When S on O's site next to interstitial Ga in β-Ga2O3 in C2/m is calculated with hybrid DFT (HSE06) (remark: S_O–Ga_i(+5) may not be converged; S_O–Ga_i(+3) may not be converged), the (5+/3+) defect level above the top of the valence band is 0.91 eV and the (5+/3+) defect level below the bottom of the conduction band is 3.28 eV.
We ran r2SCAN with HSE06 band edges on a V_Ga center in InGaO₃ II and found that its (0/−) defect level above the top of the valence band is 1.64 eV, its (0/−) defect level below the bottom of the conduction band is 1.64 eV, its (−/2−) defect level above the top of the valence band is 1.87 eV, its (−/2−) defect level below the bottom of the conduction band is 1.41 eV, its (2−/3−) defect level above the top of the valence band is 2.26 eV and its (2−/3−) defect level below the bottom of the conduction band is 1.02 eV.
When the Y_Hf–Ta_Hf pair in ferroelectric orthorhombic HfO₂ is calculated with PBE0 (remark: some electrons of Ta_Hf–Y_Hf(-3) may be the host's own), the (−/3−) defect level above the top of the valence band is 5.76 eV.
We ran hybrid DFT (HSE06) on Sn on Si's site next to interstitial H in diamond cubic Si in Fd-3m and found that its (+/−) defect level above the top of the valence band is 0.69 eV and its (+/−) defect level below the bottom of the conduction band is 0.46 eV.
When the V_O–Ca_Al pair in sapphire (Al₂O₃) is calculated with hybrid DFT (HSE06), the (2+/+) defect level above the top of the valence band is 0.39 eV, the (2+/+) defect level below the bottom of the conduction band is 7.72 eV, the (+/0) defect level above the top of the valence band is 4.02 eV, the (+/0) defect level below the bottom of the conduction band is 4.09 eV, the (0/−) defect level above the top of the valence band is 4.95 eV and the (0/−) defect level below the bottom of the conduction band is 3.16 eV.